{"formula": "La8AsP3Sb4", "sg": "I4/mmm", "xc": "r2SCAN meta-GGA", "unit cell volume [Å³]": 1024, "number of formula units Z": 2, "volume per atom [Å³]": 32.00}
{"formula": "1T-Ta2CS2", "sg": "P-3m1", "xc": "r2SCAN+D3", "unit cell volume (Z = 1) [Å³]": 79.45}
{"formula": "TiMo", "sg": "P4/nmm", "xc": "DFT (PBEsol)", "unit cell volume [Å³]": 62.69, "number of formula units Z": 2}
{"formula": "rock-salt LaSb", "sg": "Fm-3m", "xc": "r2SCAN meta-GGA", "unit cell volume [Å³]": 282.3, "number of atoms in the cell": 8}
{"formula": "ordered HfGe0.5Si0.5Se", "sg": "P-4m2", "xc": "DFT (PBEsol)", "unit cell volume (6 atoms) [Å³]": 107.6}
{"formula": "Cu2ZnPbS4", "sg": "I-4", "xc": "PET-OMAD-S (machine-learned potential)", "unit cell volume (16 atoms) [Å³]": 322.4, "volume per atom [Å³]": 20.15}
{"formula": "potassium tetrafluoroferrate(III)", "sg": "Cmcm", "xc": "r2SCAN+U", "unit cell volume (Z = 4) [Å³]": 366.2}
{"formula": "SrSm2BeO5", "sg": "Pmc2_1", "xc": "HSE06 hybrid DFT", "unit cell volume [Å³]": 442.4, "number of atoms in the cell": 36}